Within PET-OMat-S (machine-learned potential), NaScHgCd in P4mm is found to have a unit cell volume (4 atoms) of 95.88 Å³.
Within rigid-ion Morse (force field), Ti₂ZrSr₃O₉ in No. 123 is found to have a unit cell volume (Z = 1) of 194.1 Å³.
Within HISS, GaZr₅ in No. 123 is found to have a unit cell volume (Z = 1) of 133.5 Å³ and a volume per atom of 22.25 Å³.
Within r2SCAN+rVV10, Mg₂LiCs₃Cl₈ in No. 164 is found to have a unit cell volume of 420.6 Å³, a number of atoms in the cell of 14 and a volume per atom of 30.04 Å³.
MoTa₂NbS₈ in No. 187 was studied in PBE+D3(BJ), where its unit cell volume equals 221.7 Å³ and its number of formula units Z equals 1.
ZnCd₂CaO₄ in No. 74 was studied in DFT-PBEsol, where its unit cell volume equals 392.9 Å³, its number of atoms in the cell equals 32 and its volume per atom equals 12.28 Å³.
Within PBE+U, Mn2CoB2O6 in Pnnm is found to have a unit cell volume (Z = 2) of 231.4 Å³ and a volume per atom of 10.52 Å³.
Within DFT-r2SCAN, BaNaAsO₄ in No. 156 is found to have a unit cell volume (14 atoms) of 213.1 Å³.